First-principles data

- Tl4SnS4 (P21/c): r2SCAN+rVV10 G-modulus 10.4 GPa, Young modulus 27.4 GPa, Poisson ratio 0.32, crystallographic density Dx 6.96 g cm⁻³, bulk modulus −V(∂P/∂V) 25.1 GPa, universal anisotropy 0.14; vs measured: density 6.8 g/cm³ (monoclinic, calculated from X-ray cell)